DFT results

Cd4SiSe6 (space group Cc) | r2SCAN+rVV10 | lattice contribution to the thermal conductivity at 300 K, maximized over direction (Boltzmann equation, r2SCAN functional) 1.09 W/mK
Cu$_{3}$PS$_{4}$ (space group Pmn2$_{1}$) | r²SCAN | lattice contribution to the thermal conductivity at 300 K, maximized over direction (Boltzmann equation, r2SCAN functional) 5.86 W/mK
MgAl$_{2}$GeN$_{4}$ (space group I$\bar{4}$2m) | r²SCAN | lattice contribution to the thermal conductivity at 300 K, maximized over direction (Boltzmann equation, r2SCAN functional) 93.58 W/mK | lattice thermal conductivity enhancement on isotopic purification at 300 K (r2SCAN) 13.3 %
Ruddlesden-Popper Ba$_{2}$SnO$_{4}$ | r²SCAN | lattice contribution to the thermal conductivity at 300 K, maximized over direction (Boltzmann equation, r2SCAN functional) 6.69 W/mK
Be$_{4}$Te$_{3}$S (space group P$\bar{4}$m2) | r2SCAN+rVV10 | lattice contribution to the thermal conductivity at 300 K, maximized over direction (Boltzmann equation, r2SCAN functional) 35.35 W/mK
NaGeSbO5 (space group C2/c) | r2SCAN+rVV10 | lattice contribution to the thermal conductivity at 300 K, maximized over direction (Boltzmann equation, r2SCAN functional) 4.56 W/mK
cadmium zinc antimonide (CdZnSb$_{4}$) (space group P2$_{1}$/c) | r2SCAN+rVV10 | lattice contribution to the thermal conductivity at 300 K, maximized over direction (Boltzmann equation, r2SCAN functional) 5.07 W/mK
beryllium arsenide (BeAs$_{2}$) (space group C2/c), temperature: 300 | r²SCAN | lattice contribution to the thermal conductivity at 300 K, maximized over direction (Boltzmann equation, r2SCAN functional) 48.74 W/mK | isotope-pure κ$_{ph}$ at T = 300 K, averaged over directions (BTE, r2SCAN) 44.92 W/mK | relative weight of four-phonon processes in the scattering of heat-conducting phonons at 300 K (r2SCAN Boltzmann transport) 6.2 % | r2SCAN BTE mean free path Λ$_{50}$ at 50% thermal conductivity accumulation at 300 K 421.1 nm | κ$_{lat}$ along the a axis at 300 K from the phonon Boltzmann equation in r2SCAN 48.52 W/mK | component of the lattice thermal conductivity tensor along b at 300 K (DFT-r2SCAN, BTE) 46.39 W/mK
cobalt aluminum oxide (Co$_{2}$Al$_{4}$O$_{9}$) (space group P$\bar{3}$c1), temperature: 300 | r²SCAN | lattice contribution to the thermal conductivity at 300 K, maximized over direction (Boltzmann equation, r2SCAN functional) 34.18 W/mK | isotope-pure κ$_{ph}$ at T = 300 K, averaged over directions (BTE, r2SCAN) 34.17 W/mK | relative weight of four-phonon processes in the scattering of heat-conducting phonons at 300 K (r2SCAN Boltzmann transport) 2.0 % | r2SCAN BTE mean free path Λ$_{50}$ at 50% thermal conductivity accumulation at 300 K 87.9 nm | κ$_{lat}$ along the a axis at 300 K from the phonon Boltzmann equation in r2SCAN 33.65 W/mK | component of the lattice thermal conductivity tensor along b at 300 K (DFT-r2SCAN, BTE) 33.65 W/mK
cadmium zinc telluride (CdZn$_{4}$Te$_{5}$) (space group P3m1) | r²SCAN | lattice contribution to the thermal conductivity at 300 K, maximized over direction (Boltzmann equation, r2SCAN functional) 7.28 W/mK